## cubic Cd4TeS3 in P-43m
r2SCAN+rVV10 results
net magnetic moment per f.u.: 0.00 Bohr magnetons

## triclinic FeSb2O(O3)F11 in P1
r2SCAN+U+rVV10 results
magnetic moment per formula unit: 0.00 μB

## In3Te2S2 in C2/m
r2SCAN+rVV10 results
magnetic moment per formula unit: 0.00 μB

## LiTaOCl4 in C2/c
r2SCAN+rVV10 results
magnetic moment: 0.00 μB per formula unit

## trigonal VAuBe4 in P-3m1
r2SCAN results
magnetic moment: 0.00 μB/formula unit

## triclinic ScTa6Ge in P-1
r2SCAN results
magnetic moment: 0.00 μB/formula unit

## cubic La2PdZn in Fm-3m
r2SCAN results
net moment per formula unit: 0.00 μB

## tetragonal iron platinum (FePt) in P4/nmm
LDA+SOC results
net magnetic moment: 2.89 μB per formula unit

## MnCd3O4 in P4/mmm
r2SCAN results
M_tot: 0.00 μB per formula unit

## trigonal ThBe2H2 in P-3m1
r2SCAN results
magnetic moment: 0.00 μB/formula unit

## NiMnCl6 in R-3
r2SCAN+rVV10 results
net moment per formula unit: 0.00 μB

## rhombohedral LuGaO3 in R-3
HSE06 results
total spin moment: 0.00 μB/formula unit